Calculations on Ba2F2Se2Zn (P-4m2) with r²SCAN yield an energy above hull (E_hull) of 20 meV/atom, a cohesive energy of the solid of 4.47 eV/atom and a D_calc of 5.43 g/cm^3.
With r²SCAN, we obtain for Ac2Cs2O10Ti3 (I4/mmm) an energy above hull (E_hull) of 0.0 meV/atom, a cohesive energy of the solid of 6.28 eV/atom, a D_calc of 6.69 g/cm^3 and a formation energy E_f calculated with spin–orbit coupling (SOC) of -3.289 eV/atom.
With r2SCAN+U, we obtain for CrCsF6Ga (Imma) an energy above hull (E_hull) of 12 meV/atom and a D_calc of 4.30 g/cm^3.
With r2SCAN+rVV10, we obtain for CeNaRbS3 (P2_1/m) an energy above hull (E_hull) of 61 meV/atom, a cohesive energy of the solid of 4.34 eV/atom and a D_calc of 3.55 g/cm^3.
Calculations on Cl8FeK3Na3 (C2/m) with r2SCAN+U+rVV10 yield an energy above hull (E_hull) of 38 meV/atom and a D_calc of 2.21 g/cm^3.
Calculations on HfRb2Se6U2 (C2/m) with r2SCAN+rVV10 yield an energy above hull (E_hull) of 17 meV/atom, a cohesive energy of the solid of 4.91 eV/atom, a D_calc of 6.08 g/cm^3 and a formation energy E_f calculated with spin–orbit coupling (SOC) of -1.569 eV/atom.
Calculations on Br6NpSb (C2) with r2SCAN+rVV10 yield an energy above hull (E_hull) of 55 meV/atom, a cohesive energy of the solid of 3.33 eV/atom, a D_calc of 4.92 g/cm^3 and a formation energy E_f calculated with spin–orbit coupling (SOC) of -1.216 eV/atom.
Calculations on Rb2RuBr4F2 (C2/m) with r2SCAN+rVV10 yield an energy above hull (E_hull) of 20 meV/atom, a cohesive energy of the solid of 3.42 eV/atom and a D_calc of 4.20 g/cm^3.